| compound | symmetry | functional | remark | lowest Γ-point phonon frequency excluding acoustic modes (imaginary reported as negative) [cm⁻¹] |
|---|---|---|---|---|
| SrLaCo₂N₂ | P4̄m2, #115 | DFT (r2SCAN) | doubtful: a missing or small moment may come from starting with too little spin, or none | 96.65 |
| ZrTiO₄Br₄ | C2, #5 | MACE-MPA-0+D3(BJ) (machine-learned potential) | - | 64.96 |